Calculated properties

HSE06 + SOC predicts that the junction between In0.3125Al0.6875As0.375P0.625 and GaAsP (P fraction 0.5625), pseudomorphic on GaAs(001) has a conduction-band offset (GaAs0.4375P0.5625 minus In0.3125Al0.6875As0.375P0.625) of 0.152 eV, a valence-band offset (In0.3125Al0.6875As0.375P0.625 minus GaAs0.4375P0.5625) of -0.467 eV, a calculated band gap of In0.3125Al0.6875As0.375P0.625 of 2.026 eV and a calculated band gap of GaAs0.4375P0.5625 of 1.711 eV.
DFT (r2SCAN) predicts that Y3AuC2 (P63/mmc) has a volume-normalized absorption cross section of a small nanosphere in water (400–700 nm) of 18 μm²/μm³ and a volume-normalized absorption cross section of a small nanosphere in water (700–1350 nm) of 2.0 μm²/μm³.